Calculated properties

Calculations on RhLi$_2$O$_2$F (No. 164) with SevenNet-0 (machine-learned potential) yield a unit cell volume (6 atoms) of 58.07 Å³ and a volume per atom of 9.679 Å³.
Calculations on BAl$_2$N$_3$ (No. 44) with r²SCAN yield a unit cell volume (Z = 2) of 106.0 Å³ and a volume per atom of 8.832 Å³.
Calculations on CdK$_2$Se$_2$O$_6$ (No. 166) with r²SCAN yield a unit cell volume (hexagonal axes, 33 atoms) of 534.4 Å³.
With r2SCAN+U, we obtain for TlCeC$_2$O$_6$ (No. 15) a unit cell volume (40 atoms) of 588.4 Å³.
Calculations on B2 CuPd with r²SCAN yield a unit cell volume (2 atoms) of 26.46 Å³.
With vdW-DF2, we obtain for 2H-GaCuO$_2$ a unit cell volume of 99.14 Å³, a number of atoms in the cell of 8 and a volume per atom of 12.39 Å³.
Calculations on orthorhombic CuSrO$_2$ with r2SCAN+U yield a unit cell volume of 228.3 Å³ and a number of atoms in the cell of 16.
Calculations on Hg$_2$SSe (No. 122) with PET-OMat-S (machine-learned potential) yield a unit cell volume of 461.5 Å³, a number of formula units Z of 4 and a volume per atom of 28.85 Å³.
With SevenNet-l3i5 (machine-learned potential), we obtain for ScGaN2 (P4/mmm) a unit cell volume (4 atoms) of 43.39 Å³.
With rVV10, we obtain for TeSeF (P-1) a unit cell volume (Z = 2) of 136.9 Å³.
Calculations on Sb$_2$Ga$_2$SSe$_5$ (No. 164) with BEEF-vdW yield a unit cell volume of 260.7 Å³, a number of formula units Z of 1 and a volume per atom of 26.07 Å³.
With PET-OMat-S (machine-learned potential), we obtain for Hg$_3$MgS$_2$Te$_2$ (No. 8) a unit cell volume of 497.8 Å³ and a number of formula units Z of 2.
With PET-MAD-S 1.6 (machine-learned potential), we obtain for Ti$_2$ZrBa$_3$O$_9$ (No. 25) a unit cell volume (15 atoms) of 204.9 Å³.
With GGA-PBE, we obtain for Al$_2$Ga$_3$InP$_6$ (No. 1) a unit cell volume of 260.6 Å³ and a number of atoms in the cell of 12.
Calculations on Mg2Al3In3 (C222) with HSE yield a unit cell volume of 337.0 Å³, a number of atoms in the cell of 16 and a volume per atom of 21.06 Å³.
Calculations on 2H-WTe$_2$ with rev-vdW-DF2 yield a unit cell volume of 153.8 Å³, a number of atoms in the cell of 6 and a volume per atom of 25.63 Å³.
With r²SCAN, we obtain for YbOs2Al10 (Cmcm) a unit cell volume (52 atoms) of 838.2 Å³.
Calculations on TaHfSi$_2$ (No. 166) with GGA-PBEsol yield a unit cell volume (hexagonal axes) of 211.4 Å³ and a number of atoms in the cell of 12.
With PBE+D3(BJ), we obtain for SO$_6$I$_2$ (No. 15) a unit cell volume of 593.4 Å³ and a number of formula units Z of 4.
Calculations on AuSr$_2$Sb (No. 123) with r²SCAN yield a unit cell volume (Z = 1) of 122.7 Å³ and a volume per atom of 30.67 Å³.
Calculations on U$_2$BaO$_7$ (No. 139) with r²SCAN yield a unit cell volume (Z = 2) of 296.8 Å³.
Calculations on KTi2F7 (P4/m) with r2SCAN+U yield a unit cell volume (Z = 2) of 314.2 Å³.
Calculations on Na2ZrCl6 (P21/c) with r²SCAN yield a unit cell volume (Z = 2) of 461.7 Å³ and a volume per atom of 25.65 Å³.
Calculations on VSe (No. 187) with r²SCAN yield a unit cell volume of 30.90 Å³ and a number of formula units Z of 1.